Computed values

| crystal | symmetry | method | band edge's slope at 300 K (conduction edge at a fixed lattice) [meV/K] | band edge's zero point shift (conduction edge at a fixed lattice) [meV] | band edge's shift at 300 K (conduction edge at a fixed lattice) [meV] |
|---|---|---|---|---|---|
| NaCl-type baria | - | r2SCAN | 0.12 | -103 | -60 |
| BaAg2SnS4 | I222 | r2SCAN | -0.45 | -68 | -170 |
| monoclinic ZrS3 (zirconium trisulphide) | P21/m, No. 11 | r2SCAN | 0.00 | -18 | -16 |
| hexagonal CaTa4O11 | P6322, No. 182 | r2SCAN | -0.18 | -290 | -322 |
| MgCd3Te4 | Amm2 | r2SCAN | -0.18 | -18 | -64 |